Computed values

We ran a model fitted to full electron-phonon transport (PBEsol, on bands fitted to HSE06's) on defect chalcopyrite CdGa2S4 in I-4 and found that its maximum n-type power factor (direction-averaged, from a model fitted to full matrix elements) is 4.0 μW/(cm K²).